DFT results

Formula	Space group	Functional	Result
GeSi2O6	No. 5	PBEsol	volume of the conventional unit cell 233.6 Å³; number of atoms in the cell 18; volume per atom 12.98 Å³
RhNi18Mg17O36	No. 2	r²SCAN+U	volume of the conventional unit cell (Z = 1) 665.3 Å³
gamma′-Ni3Al	Pm-3m	HSE06	volume of the conventional unit cell 44.44 Å³; number of atoms in the cell 4
Ta2GeP	Pc	HISS+SOC	volume of the conventional unit cell (8 atoms) 131.2 Å³
ordered In0.25Ga0.75P	No. 8	PET-MAD-S 1.6 (machine-learned potential)	volume of the conventional unit cell 344.5 Å³; number of atoms in the cell 16; volume per atom 21.53 Å³
rock-salt SnTe	No. 225	PBE	volume of the conventional unit cell 263.3 Å³; number of formula units Z 4
Cd4MgO5	No. 8	SevenNet-0 (machine-learned potential)	volume of the conventional unit cell 320.0 Å³; number of formula units Z 2
BaAu2Ge2	I4/mmm	r²SCAN	volume of the conventional unit cell 232.9 Å³; number of atoms in the cell 10; volume per atom 23.29 Å³
c-Si	-	GFN1-xTB (tight binding)	volume of the conventional unit cell 175.9 Å³; number of atoms in the cell 8
CCl2Se4	Pna21	LDA	volume of the conventional unit cell 647.8 Å³; number of formula units Z 4
ScInN2	Cm	PBEsol	volume of the conventional unit cell 285.9 Å³; number of formula units Z 6
NbAlO4	No. 65	MACE-MPA-0+D3(BJ) (machine-learned potential)	volume of the conventional unit cell 126.1 Å³; number of formula units Z 2
HfBeN2	No. 156	r²SCAN+rVV10	volume of the conventional unit cell (4 atoms) 41.32 Å³
KSbSeS	Cc	r²SCAN+rVV10	volume of the conventional unit cell (Z = 4) 498.9 Å³
Ru3ScC	No. 221	r²SCAN	volume of the conventional unit cell (5 atoms) 66.75 Å³
ZrTi2N3	Immm	MACE-MPA-0 (machine-learned potential)	volume of the conventional unit cell (12 atoms) 126.6 Å³; volume per atom 10.55 Å³
Mg2Cd2S3Se	Amm2	rSCAN	volume of the conventional unit cell 396.0 Å³; number of atoms in the cell 16
PbNa	No. 123	PET-MAD-S 1.6 (machine-learned potential)	volume of the conventional unit cell 55.36 Å³; number of atoms in the cell 2
In26TlP27	No. 216	r²SCAN+rVV10	volume of the conventional unit cell 5517 Å³; number of atoms in the cell 216; volume per atom 25.54 Å³
NiNaF3	No. 63	r²SCAN+U	volume of the conventional unit cell 220.4 Å³; number of formula units Z 4
Zn2Cd5Se3Te4	No. 160	PET-OMAD-S (machine-learned potential)	volume of the conventional unit cell (hexagonal axes, 42 atoms) 1250 Å³; volume per atom 29.76 Å³
rhombohedral perovskite CeBaO3	-	r²SCAN	volume of the conventional unit cell (hexagonal axes) 515.1 Å³; number of formula units Z 6
SrWF6	P312	PET-OMat-S (machine-learned potential)	volume of the conventional unit cell 145.7 Å³; number of atoms in the cell 8
Al2O3	P63/mmc	LDA	volume of the conventional unit cell 88.41 Å³; number of atoms in the cell 10
Sb2Te3	No. 166	PBE+D3(BJ)	volume of the conventional unit cell (hexagonal axes) 470.0 Å³; number of atoms in the cell 15
CdCoF4	Cmmm	PBEsol	volume of the conventional unit cell 159.2 Å³; number of atoms in the cell 12
CsHf3SnBi4	P6/mmm	r²SCAN	volume of the conventional unit cell (9 atoms) 305.8 Å³
Au7In2Ga2	C2/m	PET-OMAD-S (machine-learned potential)	volume of the conventional unit cell (Z = 2) 424.4 Å³
AlInCu2Ni2Zr2	No. 115	r²SCAN	volume of the conventional unit cell 121.0 Å³; number of formula units Z 1
C6H6Cl6FeO9Ru2	No. 2	rVV10	volume of the conventional unit cell (Z = 2) 945.9 Å³
PdSe	No. 194	rVV10	volume of the conventional unit cell (Z = 2) 76.93 Å³
Zr2Hf2CN3	No. 156	SevenNet-l3i5 (machine-learned potential)	volume of the conventional unit cell (8 atoms) 98.37 Å³